Calculations on MnN₂Se₂ (space group #12) with r2SCAN+rVV10 yield a vibrational contribution to the entropy at 50 K of 28.5 J/(mol K), a vibrational contribution to the entropy at 100 K of 74.5 J/(mol K), a vibrational contribution to the entropy at 200 K of 141.0 J/(mol K), a vibrational contribution to the entropy at 298 K of 184.0 J/(mol K), a vibrational contribution to the entropy at 600 K of 263.5 J/(mol K) and a vibrational contribution to the entropy at 1000 K of 323.5 J/(mol K). With DFT-r2SCAN, we obtain for Ga₄As₃P (space group #215) a vibrational contribution to the entropy at 50 K of 24.0 J/(mol K), a vibrational contribution to the entropy at 100 K of 76.8 J/(mol K), a vibrational contribution to the entropy at 200 K of 173.6 J/(mol K), a vibrational contribution to the entropy at 298 K of 244.0 J/(mol K), a vibrational contribution to the entropy at 600 K of 376.8 J/(mol K) and a vibrational contribution to the entropy at 1000 K of 476.8 J/(mol K). With r2SCAN+U, we obtain for Li₅CrCl₈ (space group #65) a vibrational contribution to the entropy at 50 K of 31 J/(mol K), a vibrational contribution to the entropy at 100 K of 118 J/(mol K), a vibrational contribution to the entropy at 200 K of 286 J/(mol K), a vibrational contribution to the entropy at 298 K of 407 J/(mol K), a vibrational contribution to the entropy at 600 K of 641 J/(mol K) and a vibrational contribution to the entropy at 1000 K of 816 J/(mol K). With r2SCAN+rVV10, we obtain for BiCuSe₂ (space group #62) a vibrational contribution to the entropy at 50 K of 33.6 J/(mol K), a vibrational contribution to the entropy at 100 K of 76.4 J/(mol K), a vibrational contribution to the entropy at 200 K of 136.0 J/(mol K), a vibrational contribution to the entropy at 298 K of 174.0 J/(mol K), a vibrational contribution to the entropy at 600 K of 242.4 J/(mol K) and a vibrational contribution to the entropy at 1000 K of 293.2 J/(mol K). Experiment gives BiCuSe2 (phase not stated) a standard entropy of 189.8 J/(mol K) (298 K, EMF). With r2SCAN+U, we obtain for Co₂O(PO₄) (space group #141) a vibrational contribution to the entropy at 50 K of 6.4 J/(mol K), a vibrational contribution to the entropy at 100 K of 30.4 J/(mol K), a vibrational contribution to the entropy at 200 K of 88.0 J/(mol K), a vibrational contribution to the entropy at 298 K of 138.4 J/(mol K), a vibrational contribution to the entropy at 600 K of 251.2 J/(mol K) and a vibrational contribution to the entropy at 1000 K of 345.6 J/(mol K). With DFT-r2SCAN, we obtain for Ba₂Ag₂SeSF₂ (space group #99) a vibrational contribution to the entropy at 50 K of 53.6 J/(mol K), a vibrational contribution to the entropy at 100 K of 132.8 J/(mol K), a vibrational contribution to the entropy at 200 K of 246.4 J/(mol K), a vibrational contribution to the entropy at 298 K of 320.8 J/(mol K), a vibrational contribution to the entropy at 600 K of 456.8 J/(mol K) and a vibrational contribution to the entropy at 1000 K of 558.4 J/(mol K). With DFT-r2SCAN, we obtain for CaCo2As2 (space group I4/mmm) a vibrational contribution to the entropy at 50 K of 10.5 J/(mol K), a vibrational contribution to the entropy at 100 K of 44.0 J/(mol K), a vibrational contribution to the entropy at 200 K of 107.0 J/(mol K), a vibrational contribution to the entropy at 298 K of 151.5 J/(mol K), a vibrational contribution to the entropy at 600 K of 235.5 J/(mol K) and a vibrational contribution to the entropy at 1000 K of 298.5 J/(mol K). With DFT-r2SCAN, we obtain for CaMgB₁₄ (space group #74) a vibrational contribution to the entropy at 50 K of 2 J/(mol K), a vibrational contribution to the entropy at 100 K of 13 J/(mol K), a vibrational contribution to the entropy at 200 K of 58 J/(mol K), a vibrational contribution to the entropy at 298 K of 120 J/(mol K), a vibrational contribution to the entropy at 600 K of 306 J/(mol K) and a vibrational contribution to the entropy at 1000 K of 485 J/(mol K).